Calculated properties

At the r²SCAN level, barium divanadate (space group P-1, No. 2) shows a mean electron mass of 13.00 m_e.
At the r2SCAN+D3(BJ)-ATM level, Ag2MgS4Ti (space group I-4, No. 82) (remark: doubtful) shows a mean electron mass of 1.23 m_e.
At the r²SCAN level, LiRhSe2 (space group P-3m1) (remark: doubtful) shows a mean electron mass of 0.54 m_e.
At the optB88-vdW level, AgCu2Se4V (space group P-42m, No. 111) (remark: doubtful) shows a mean electron mass of 1.98 m_e.
At the GGA-PBEsol level, Ag2CdSiTe4 (space group I-42m, No. 121) (remark: doubtful: the gap is so narrow that the bands may be inverted) shows a mean electron mass of 0.04 m_e.
According to r2SCAN, over all directions, Bi2Se4Sn (space group R-3m, No. 166) has a mean electron mass of 0.19 m_e.
At the r²SCAN level, Cs2H6Pt (space group Fm-3m, No. 225) shows a mean electron mass of 0.96 m_e.
At the r2SCAN+rVV10 level, C12H12CdN12 (space group P-1, No. 2) shows a mean electron mass of 3.90 m_e.